DFT results

According to TPSS, rhombohedral Ta2MoN3 in R32 has a unit cell volume (hexagonal axes, Z = 3) of 192.0 Å³.
At the DFT-LDA level, cubic NbRuCuAl in F-43m shows a unit cell volume (Z = 4) of 222.1 Å³.
At the optB88-vdW level, tetragonal BaAuRhP2 in I-4m2 shows a unit cell volume of 215.6 Å³ and a number of atoms in the cell of 10.
At the r²SCAN level, Cu5Ni2O7 in P1 shows a unit cell volume of 135.5 Å³ and a number of formula units Z of 1.
At the AM05 level, tetragonal PbSnSe3 in P4/mbm shows a unit cell volume of 281.6 Å³ and a number of formula units Z of 2.
At the r²SCAN level, orthorhombic Al3Te5 in Pmma shows a unit cell volume (64 atoms) of 2122 Å³.
According to PET-OMat-S (machine-learned potential), rhombohedral Ti3VCrN5 in R3m has a unit cell volume (hexagonal axes) of 277.7 Å³ and a number of atoms in the cell of 30.
At the GGA-PBEsol level, TiTaNbRh in F-43m shows a unit cell volume of 252.5 Å³ and a number of formula units Z of 4.
According to HISS, tetragonal MgNiGa in I4mm has a unit cell volume of 86.52 Å³ and a number of formula units Z of 2.
According to r²SCAN, MgGa2SnO6 in Pna21 has a unit cell volume (40 atoms) of 437.2 Å³ and a volume per atom of 10.93 Å³.
At the MACE-MPA-0 (machine-learned potential) level, orthorhombic LaNi4Ge in Cmmm shows a unit cell volume of 178.3 Å³ and a number of atoms in the cell of 12.
According to PW91, tetragonal TaCo2Al in P4/mmm has a unit cell volume (4 atoms) of 52.96 Å³.
According to PET-MAD-S 1.6 (machine-learned potential), orthorhombic GaAl2PAs2 in Imm2 has a unit cell volume (Z = 2) of 264.4 Å³.
According to GGA-PBEsol, tetragonal niobium phosphide (NbP) in I41md has a unit cell volume (Z = 4) of 124.4 Å³.
According to DFT-LDA, C9H6FNO3S in P-1 has a unit cell volume (Z = 2) of 402.7 Å³.
According to r²SCAN, hexagonal TiNiSi in P-62m has a unit cell volume (9 atoms) of 116.5 Å³.